| Formula | Space group | Method | Remark | Result |
|---|---|---|---|---|
| ordered In0.5Ga0.5P | #115 | SevenNet-l3i5 (machine-learned potential) | - | cell volume 188.9 Å³; number of atoms in the cell 8; volume per atom 23.62 Å³ |
| ordered SiTe0.5S1.5 | #5 | DFT-LDA | - | unit cell volume (12 atoms) 284.2 Å³ |
| NbWO4 | I-4m2 | GGA-PBE | - | unit cell volume 138.0 Å³; number of formula units Z 2 |
| ordered W0.5Mo0.5O3 | #31 | rev-vdW-DF2 | - | volume of the conventional unit cell (16 atoms) 203.8 Å³; volume per atom 12.74 Å³ |
| Ca4Se3SO12 | Pm | MACE-MPA-0 (machine-learned potential) | - | unit cell volume 296.9 Å³; number of formula units Z 1 |
| SnGe4Pb7 | #156 | PET-OMat-S (machine-learned potential) | - | unit cell volume (12 atoms) 349.4 Å³ |
| TaBF8 | #2 | r2SCAN+rVV10 | - | volume of the unit cell (20 atoms) 254.6 Å³ |
| Ti2NbSi | P42/n | r²SCAN | - | volume of the unit cell (32 atoms) 523.8 Å³ |
| SrGa6 intermetallic | #125 | SevenNet-l3i5 (machine-learned potential) | - | unit cell volume 294.9 Å³; number of atoms in the cell 14; volume per atom 21.07 Å³ |
| MoNbAl2 | P4/mmm | GGA-PBEsol | - | volume of the unit cell (Z = 1) 62.68 Å³ |
| NaGa2 intermetallic | #139 | MACE-MPA-0 (machine-learned potential) | doubtful: it relaxed to a cell whose proportions differ from the given one's by over 8% | unit-cell volume (Z = 2) 125.7 Å³ |
| MgZrRh | Pnma | r²SCAN | - | volume of the conventional unit cell 221.9 Å³; number of formula units Z 4 |
| TiAlO3 (titanium aluminum oxide) | #161 | SevenNet-l3i5 (machine-learned potential) | - | volume of the unit cell (hexagonal axes) 292.0 Å³; number of atoms in the cell 30 |
| SrLi2Cu intermetallic | #63 | r²SCAN | - | volume of the conventional unit cell 390.6 Å³; number of atoms in the cell 16 |
| potassium ferrate | #62 | r2SCAN+U | - | volume of the unit cell (28 atoms) 454.4 Å³; volume per atom 16.23 Å³ |
| Ti2TaSn intermetallic | #63 | rev-vdW-DF2 | - | unit cell volume (16 atoms) 290.9 Å³; volume per atom 18.18 Å³ |